Crystal, Symmetry, Functional, Lightness (L*), CIE 1976 a* coordinate, Color parameter b*, C*
AgZr2, "C2/m, No. 12", r²SCAN, 81, 0.00, 1, 1
Al2ZnAu4, "Pbam, No. 55", r²SCAN, 83, 0.00, -3, 3
InY8Se4, "I4/m, No. 87", r2SCAN+rVV10, 71, 2, 6, 6
Nb2MoSb, Ama2, r²SCAN, 82, -2, 4, 4
Mo2NbHf, "P4/mmm, No. 123", r²SCAN, 77, 3, 3, 4
ScZr3Zn4, P4/mmm, r²SCAN, 79, -3, 4, 5
Al9La2Ca, "R-3m, No. 166", r²SCAN, 85, 1, 1, 2
YRh2Pt3, Cmmm, r²SCAN, 84, 2, 4, 4
Y4LaS5, "Immm, No. 71", r²SCAN, 85, 1, 32, 32
GaHfSi, "Cmcm, No. 63", r²SCAN, 75, 0.00, -8, 8
LaRh6In5, Cmmm, r²SCAN, 77, 0.00, 0.00, 0.00
half-Heusler BiCuMg, -, r²SCAN, 75, 0.00, -12, 12
BaPdAl2, Cmcm, r²SCAN, 72, 2, 8, 8
TcTeS, F-43m, r²SCAN, 71, 5, -5, 7
AlCuCaSi2, "I-4m2, No. 119", r²SCAN, 75, 0.00, -6, 6
ScZrPd2, Fm-3m, r²SCAN, 77, 4, 35, 35